Computed values

Q: What does DFT (r2SCAN) give for Sr₃Zn₂Sn₇ intermetallic in Cmmm?
A: The unit-cell volume (24 atoms) is 671.0 Å³.

Task: estimate the PET-OMat-S (machine-learned potential) result for In₆P₂AsSb₃ in P3m1.
Answer: unit cell volume (12 atoms) 383.4 Å³